Simulation summary

Ag1 Fr1 S1 (space group No. 63) was studied in rMS-RPBEl, where its unit-cell volume equals 510.7 Å³, its number of atoms in the cell equals 12 and its volume per atom equals 42.56 Å³.
Within PET-MAD-S 1.6+D3(BJ) (machine-learned potential), Ga3 In1 Te4 (space group No. 156) is found to have a unit-cell volume (8 atoms) of 251.9 Å³.
Within GGA-PBE, Fe1 Mn3 Te4 (space group No. 12) is found to have a unit cell volume of 359.2 Å³, a number of atoms in the cell of 16 and a volume per atom of 22.45 Å³.
Within r²SCAN, Al4 Co1 Mn1 (space group No. 22) is found to have a unit cell volume of 307.9 Å³, a number of formula units Z of 4 and a volume per atom of 12.83 Å³.
Within GGA-PBE, Ca1 O6 Sr1 Ti2 (space group No. 123) is found to have a unit cell volume of 119.9 Å³, a number of atoms in the cell of 10 and a volume per atom of 11.99 Å³.
Within SCAN, Mo1 Ti1 (space group No. 221) is found to have a conventional cell volume of 31.24 Å³, a number of atoms in the cell of 2 and a volume per atom of 15.62 Å³.
Within GGA-PBEsol, Ge2 Sc1 Sn1 (space group No. 63) is found to have a cell volume V (Z = 4) of 318.2 Å³.
Within r²SCAN+rVV10, Hg1 Se5 Zn4 (space group No. 160) is found to have a unit-cell volume (hexagonal axes) of 708.6 Å³ and a number of atoms in the cell of 30.
B2 O6 Sc1 Ti1 (space group No. 2) was studied in HSE, where its volume of the conventional unit cell (Z = 1) equals 97.10 Å³ and its volume per atom equals 9.710 Å³.
O6 Si2 Ti1 (space group No. 21) was studied in GGA-PBE, where its volume of the unit cell (18 atoms) equals 287.8 Å³.
Within PET-OMat-S (machine-learned potential), Rh1 Ti3 (space group No. 221) is found to have a cell volume V of 63.90 Å³ and a number of formula units Z of 1.
Ag2 Rb2 Se4 Ti1 (space group No. 21) was studied in r²SCAN+rVV10, where its conventional cell volume equals 509.4 Å³, its number of formula units Z equals 2 and its volume per atom equals 28.30 Å³.
Within optB86b-vdW, Br1 C1 Y1 (space group No. 12) is found to have a volume of the conventional unit cell of 256.6 Å³, a number of formula units Z of 4 and a volume per atom of 21.38 Å³.
CsKGe2Sb2 (space group P3m1) was studied in DFT-LDA, where its unit cell volume equals 191.5 Å³ and its number of formula units Z equals 1.
Br1 Cu3 I2 (space group No. 44) was studied in r²SCAN, where its unit-cell volume equals 308.8 Å³ and its number of formula units Z equals 2.
N2 Na1 Nb1 (space group No. 13) was studied in HSE, where its volume of the conventional unit cell (Z = 2) equals 96.64 Å³ and its volume per atom equals 12.08 Å³.
N2 Ta1 W1 (space group No. 174) was studied in GGA-PBEsol, where its cell volume V equals 132.2 Å³ and its number of formula units Z equals 3.
Within HISS+SOC, H1 Na1 Sn1 (space group No. 11) is found to have a cell volume (6 atoms) of 131.0 Å³.
Na2 S4 Sb1 Tl1 (space group No. 114) was studied in r²SCAN+rVV10, where its volume of the unit cell equals 390.9 Å³, its number of formula units Z equals 2 and its volume per atom equals 24.43 Å³.
Within r²SCAN, ScTi4N6 (space group Cmcm) is found to have a unit cell volume (44 atoms) of 443.1 Å³ and a volume per atom of 10.07 Å³.
Within r²SCAN+rVV10, Bi5 O1 Pb15 Tl7 (space group No. 160) is found to have a cell volume V (hexagonal axes, Z = 3) of 2505 Å³ and a volume per atom of 29.82 Å³.
Within HSEsol, Co4 Ge1 Si1 (space group No. 26) (remark: doubtful: the cell isn't fully relaxed) is found to have a volume of the conventional unit cell of 135.7 Å³, a number of atoms in the cell of 12 and a volume per atom of 11.31 Å³.
Within r²SCAN, trirutile Al2TeO6 is found to have a cell volume V (18 atoms) of 173.2 Å³.
Within GGA-PBE, Bi1 Rb1 Te2 (space group No. 194) is found to have a cell volume of 322.9 Å³ and a number of formula units Z of 2.
Within PET-OMAD-S (machine-learned potential), Au4 La1 (space group No. 139) is found to have a volume of the conventional unit cell of 211.6 Å³ and a number of atoms in the cell of 10.
S6 Sc1 Ta2 (space group No. 162) was studied in r²SCAN+rVV10, where its volume of the unit cell equals 184.9 Å³ and its number of atoms in the cell equals 9.
Within r²SCAN+rVV10, Cs1 I2 (space group No. 139) is found to have a unit-cell volume of 621.8 Å³ and a number of atoms in the cell of 12.
Zr2Rh5Ir (space group Pbam) was studied in r²SCAN, where its conventional cell volume equals 243.5 Å³, its number of atoms in the cell equals 16 and its volume per atom equals 15.22 Å³.
Ba1 Pb2 Te3 (space group No. 164) was studied in HSE, where its unit-cell volume equals 224.9 Å³, its number of formula units Z equals 1 and its volume per atom equals 37.49 Å³.
Mo(PO4)2 (space group P-3m1) was studied in r²SCAN+rVV10, where its unit cell volume (Z = 1) equals 128.9 Å³.
Within r²SCAN, A15 V3Sn (space group Pm-3n) is found to have a unit cell volume of 120.2 Å³ and a number of atoms in the cell of 8.
Au2 In1 La1 (space group No. 194) was studied in r²SCAN, where its cell volume V (Z = 2) equals 190.9 Å³.